When Tl$_{3}$TaS$_{4}$ (I-43m) is calculated with r²SCAN+rVV10 and r²SCAN, the peak center of the strongest Raman line is 165 1/cm, the percent of the area under the Raman spectrum due to the strongest band is 82, the scattering efficiency of the most intense Raman band is 5200 ×10⁻⁹ per cm per sr, the Raman efficiency summed over all modes is 6300 ×10⁻⁹ per cm per sr and the average electronic contribution to the dielectric constant is 6.38.
We ran r²SCAN on ScTiC$_{2}$ (P6$_{3}$/mmc) and found that its D(E$_{F}$) is 0.32 per eV per atom.
When La$_{2}$Pd$_{3}$AuZn$_{4}$ (P-4m2) is calculated with r²SCAN, the orbital-resolved DOS at E$_{F}$ for La 5d (eV⁻¹ per La atom) is 1.11, the orbital-resolved DOS at E$_{F}$ for La 4f (eV⁻¹ per La atom) is 0.12, the orbital-resolved DOS at E$_{F}$ for Pd 4d (eV⁻¹ per Pd atom) is 0.17, the orbital-resolved DOS at E$_{F}$ for Au 5d (eV⁻¹ per Au atom) is 0.089 and the orbital-resolved DOS at E$_{F}$ for Zn 3d (eV⁻¹ per Zn atom) is 0.008.
When Lu$_{4}$Sb$_{2}$BiAs (R-3m) (superlattice period 2 + 2) is calculated with r²SCAN, the calculated energy gap is 0.00 eV.
When C$_{8}$H$_{14}$N$_{6}$S$_{2}$Zn (P-1) is calculated with r²SCAN+rVV10, the Zn 3d PDOS per atom integrated over occupied states is 10, the occupied Zn 3d band centre relative to the VBM is -5.97 eV, the C 2p PDOS per atom integrated over occupied states is 2.6, the occupied C 2p band centre relative to the VBM is -5.90 eV, the N 2p PDOS per atom integrated over occupied states is 3.3 and the occupied N 2p band centre relative to the VBM is -5.06 eV.
We ran r²SCAN+U on MnPtSbO6 (Pc) and found that its effective density of states in the valence band at 300 K is 4.4e+20 cm^-3, its spacing between the uppermost valence band and the next one of like spin is 0.24 eV and its energy separation between the spin-up and spin-down valence-band maxima is 0.47 eV.
We ran r²SCAN on Sc$_{2}$O$_{2}$BrCl (Pmm2) and found that its electron-phonon contribution to the band gap temperature coefficient at 300 K (fixed lattice) is -0.87 meV/K, its band gap ZPR at fixed lattice parameters is -454 meV and its explicit electron-phonon contribution to the E$_{g}$ shift at 300 K (zero-point plus thermal) is -624 meV.
When MnP-type MoAs (Pnma) is calculated with r²SCAN, the average imaginary part of the interband relative permittivity (800–2500 nm) is 36.
We ran r²SCAN on Ba$_{3}$GeAlSn$_{2}$ (Imm2) and found that its atomic volume is 35.1 Å³ per atom.
We ran RPA@r²SCAN on Ti$_{4}$O (Pm-3m) and found that its ΔE$_{f}$ is -1.15 eV/atom.
We ran r²SCAN on MgPt9Al2 (P4/mmm) and found that its L* value is 83, its CIE a* is -4, its CIE b* is -3 and its chroma (C*$_{ab}$) is 5.
When cubic LaP (100) covered by tetragonal Ti$_{5}$Si$_{4}$ (001) is calculated with r²SCAN+rVV10 (remark: this method failed a lab check: work of separation), the work of interfacial separation is 1.85 J/m2.
We ran SG4 on ordered HfTe$_{0.75}$Se$_{0.25}$ (C2) (remark: without LO-TO splitting) and found that its maximum zone-center phonon frequency (no LO-TO splitting) is 219 1/cm.
We ran r²SCAN+rVV10 on amorphous 92SiO$_{2}$·8MgO (remark: a learned potential made the glass; the cells have voids; this method failed its lab check; its conductivities tend to be low) and found that its Allen–Feldman (AF) thermal conductivity at T = 300 K is 0.940 W/(m K) and its thermal diffusivity coefficient at 300 K is 0.553 mm²/s.
We ran GGA-PBEsol on ordered Hf$_{0.5}$Zr$_{0.5}$O$_{2}$ (I-4m2) and found that its lowest zone-center optical phonon frequency (negative if imaginary) is 127.0 1/cm.
We ran r²SCAN+rVV10 on amorphous Bi61Ta39 oxide (remark: a learned potential made the glass) and found that its Cahill–Pohl κ$_{min}$ at 300 K is 0.56 W/(m K), its high-temperature amorphous limit of thermal conductivity (Cahill–Pohl) is 0.58 W/(m K), its speed of sound (longitudinal) is 3.21 km/s and its transverse acoustic velocity is 1.68 km/s.
We ran GGA-PBEsol on Mn$_{3}$NbCd$_{8}$ (P3m1) (at 10 GPa) and found that its net spin moment is 0.72 μB/atom.
We ran r²SCAN on La$_{2}$VPt$_{3}$Ge$_{4}$ (P-4m2) and found that its electric field gradient V$_{zz}$ at La is 3.59 ×10²¹ V/m², its quadrupole asymmetry parameter for lanthanum is 0.21, its absolute value of eQV_zz/h at the lanthanum nucleus is 17.9 MHz and its highest La NQR frequency is 3.81 MHz.
When TmZn5 (P63/mmc) is calculated with r²SCAN, the ħω_p is 3.15 eV, the root-mean-square Fermi velocity is 5.09 ×10⁵ m/s, the resistivity–mean free path product (ρλ) is 27.3 ×10⁻¹⁶ Ω m², the lowest Drude plasma frequency is 3.13 eV, the maximum plasma energy ħω_p is 3.16 eV and the figure of merit ρλ along the optimal transport axis is 27.2 ×10⁻¹⁶ Ω m².
We ran SOGGA on Ca$_{4}$YIn$_{5}$ (P4/mmm) and found that its DOS near E$_{F}$ (about ±0.2 eV) is 0.489 states/eV per atom.
When Pd$_{2}$Cl$_{5}$F$_{3}$ (Cm) (-1.2% biaxial strain parallel to (001)) is calculated with CHGNet 0.3.0 (machine-learned potential), the strain energy is 0.671 meV atom⁻¹ and the average of the two in-plane principal stresses (tension taken as positive) is -0.425 GPa.
We ran r²SCAN on NbS (P-6m2) and found that its ρ (I ∥ a) at 300 K is 24 micro-ohm cm and its ρ (I ∥ c) at 300 K is 13 micro-ohm cm.
We ran SOGGA on RhCo$_{5}$Ni (Cm) and found that its calculated energy gap is 0.00 eV.
We ran r²SCAN on Ca$_{5}$Y (P2/m) and found that its interstitial electron count per f.u. is 0.49.
When Ag$_{2}$CuPS$_{4}$ (I-4) is calculated with r²SCAN (remark: signs depend on the cell's orientation), the piezo constant e14 is 0.59 C m⁻², the piezo constant e15 is -0.14 C m⁻², the piezo constant e31 is -0.01 C m⁻² and the piezo constant e36 is 0.22 C m⁻².
We ran r²SCAN on YPt$_{2}$Ge (Cmcm) and found that its bulk modulus B$_{0}$ is 157 GPa.
When the point defect $\mathrm{V_{Sr}}$ in SrZn$_{2}$Sb$_{2}$ (P-3m1) is calculated with HSE, the trap level E$_{t}$ − E$_{v}$ (0/1−) is 0.01 eV, the trap depth E$_{c}$ − E$_{t}$ (0/1−) is 0.36 eV, the trap level E$_{t}$ − E$_{v}$ (1−/2−) is 0.05 eV and the trap depth E$_{c}$ − E$_{t}$ (1−/2−) is 0.33 eV.
We ran DD-RSH-CAM on the point defect $\mathrm{H_{i}}$ in SrSnO$_{3}$ (Cmcm) and found that its trap level E$_{t}$ − E$_{v}$ (1+/0) is 5.43 eV and its trap depth E$_{c}$ − E$_{t}$ (1+/0) is 0.03 eV.
We ran r²SCAN on the 2p core orbital of aluminum in Rh2O3(II)-type Al$_{2}$O$_{3}$ (reference: aluminium, in space group 225) and found that its binding energy below the valence band edge is 72.07 eV, its shift in binding energy is -0.63 eV, its initial-state core-level shift is -3.05 eV and its screening contribution to ΔE$_{B}$ is 2.42 eV.
We ran r²SCAN on Ba2Pt3O8 (C2/m) and found that its single-crystal elastic constant C11 is 146 GPa, its single-crystal elastic constant C12 is 73.2 GPa, its single-crystal elastic constant C13 is 94.7 GPa, its single-crystal elastic constant C22 is 193 GPa, its single-crystal elastic constant C23 is 101 GPa and its single-crystal elastic constant C33 is 190 GPa.
When Tb$_{2}$S$_{3}$ (Pnma) is calculated with r²SCAN, the atomic volume is 21.8 Å³ per atom.
When an isolated Y impurity in PrAs (Fm-3m) is calculated with r²SCAN+rVV10 (remark: it replaces Pr; with a chemical potential of -3.55 eV for the replaced atom), the enthalpy of dissolution of the solute from its elemental form is -3.53 eV.